Calculated properties

compound & method & closest atomic contact across the interface [Å] & interface dipole Δ [eV] \\
\hline
film of rhombohedral LiPb(11-20) on monoclinic MgMoO$_4$(010) & r2SCAN+rVV10 & 1.90 & 0.24 \\